At the AMSET without the carriers' screening of phonons (r²SCAN's bands fitted to HSE06's, with spin-orbit coupling) level, ScAlCO [R-3m] (temperature: 900, bands: hse06, carriers: electrons, doping: 19) shows a mobility of electrons at 900 K by AMSET of 15 cm²/(V s), a mobility of electrons at 900 K by AMSET along the second-best axis of 22 cm²/(V s), a share of polar phonons in the pure crystal's scattering of electrons at 900 K of 98 %, a rate at which polar phonons scatter electrons in the pure crystal at 900 K of 219.4 per ps, a mobility with 10¹⁹ electrons per cm³ at 900 K by AMSET of 14 cm²/(V s) and a conductivity with 10¹⁹ electrons per cm³ at 900 K by AMSET of 22 S/cm.